DFT results

PtNi3 (P63/mmc), Mn substituting for Ni, 1 in 18 by HSE06 (remark: doubtful: the cells may be in different spin or electronic states, so their differences needn't come from the stated change) => mean density of states in a window of roughly ±0.4 eV centred on E_F 0.303 states/eV per atom, spin polarization around the Fermi energy -39.46 %, net spin magnetic moment per cell 22.47 Bohr magnetons, largest atomic spin magnetic moment 4.000 Bohr magnetons
Li4Ga3Si3O12Br (P-43n), at 300 K by r2SCAN => third-order anharmonic force in classically sampled thermal configurations as a percent of the harmonic force 15, percentage contribution of four-phonon processes to the scattering of heat-carrying phonons 6, percentage contribution of tunneling to thermal conductivity 6
TiMnCo2Ir2Ga2 (P-4m2) by r2SCAN => CIELAB lightness L* 77, redness (a*) -1, b* value -2, metric chroma C*_ab 2
Hf–La–Ti–O glass (20.4 at.% Hf, 7.6 at.% La, 6.6 at.% Ti and 65.4 at.% O) by r2SCAN+rVV10 (remark: a learned potential made the glass) => optical relative permittivity ε_opt 4.40, total static dielectric constant 21.1
Hg2As3Cl (C2/c) by r2SCAN+rVV10 => energy separation ΔE to the next valence band 0.00 eV
Ge(TeO3)2 (P21/c), H interstitial by DD-RSH-CAM => donor level (+/0) above E_v 4.46 eV, donor level (+/0) below E_c 2.36 eV, acceptor level (0/-) above E_v 5.24 eV, acceptor level (0/-) below E_c 1.58 eV
K3NbO2S2(110) (Fmm2), t_film = 17.2 Å by MS-PBEl => conduction band minimum below the vacuum level 2.02 eV
Tm6MgS8 (Fm-3m), (100) surface by r2SCAN => r2SCAN molecular adsorption energy of H2 -0.14 eV
Fe3Co (P4/mmm), (103) surface by r2SCAN => surface formation energy 2.75 J/m^2
Sc2Rh (I4/mcm) by r2SCAN => spectral width of the hyperbolic regime 0.00 eV, average interband dielectric loss factor ε″ over the 800–2500 nm band 33
Ta2W3Mo2 (R-3m) by HSE12s => volume per atom 16.1 Å3/atom
C16H16BFeP (P-1) by r2SCAN+rVV10 => E_f 0.05 eV atom⁻¹